{"formula": "TiMoSn", "sg": "I4/mmm", "xc": "r2SCAN", "mean Bader basin volume (Ti) [Å³]": 11.1, "mean Bader basin volume (Mo) [Å³]": 18.8, "mean Bader basin volume (Sn) [Å³]": 27.2}
{"formula": "GaI3La3", "sg": "No. 214", "xc": "r2SCAN+rVV10", "mean Bader basin volume (La) [Å³]": 25.9, "mean Bader basin volume (Ga) [Å³]": 37.7, "mean Bader basin volume (I) [Å³]": 46.9}
{"formula": "HfTi2Ni9", "sg": "P4/mmm", "xc": "r2SCAN", "mean Bader basin volume (Hf) [Å³]": 11.8, "mean Bader basin volume (Ti) [Å³]": 8.9, "mean Bader basin volume (Ni) [Å³]": 12.5}
{"formula": "F4NaOV", "sg": "No. 14", "xc": "r2SCAN", "mean Bader basin volume (Na) [Å³]": 8.7, "mean Bader basin volume (V) [Å³]": 6.3, "mean Bader basin volume (O) [Å³]": 16.9, "mean Bader basin volume (F) [Å³]": 15.1}
{"formula": "ZnNiP4O12", "sg": "C2/c", "xc": "r2SCAN+U", "mean Bader basin volume (Zn) [Å³]": 8.7, "mean Bader basin volume (Ni) [Å³]": 8.7, "mean Bader basin volume (P) [Å³]": 2.8, "mean Bader basin volume (O) [Å³]": 15.1}
{"formula": "CuO8SmW2", "sg": "No. 2", "xc": "r2SCAN", "mean Bader basin volume (Sm) [Å³]": 15.1, "mean Bader basin volume (Cu) [Å³]": 13.6, "mean Bader basin volume (W) [Å³]": 9.2, "mean Bader basin volume (O) [Å³]": 13.5}
{"formula": "LiNa2PaSe4", "sg": "No. 10", "xc": "r2SCAN+rVV10", "mean Bader basin volume (Na) [Å³]": 9.5, "mean Bader basin volume (Li) [Å³]": 4.0, "mean Bader basin volume (Pa) [Å³]": 19.9, "mean Bader basin volume (Se) [Å³]": 37.7}
{"formula": "RhPdZnAl", "sg": "P4mm", "xc": "r2SCAN", "mean Bader basin volume (Rh) [Å³]": 19.3, "mean Bader basin volume (Pd) [Å³]": 18.7, "mean Bader basin volume (Zn) [Å³]": 11.0, "mean Bader basin volume (Al) [Å³]": 5.4}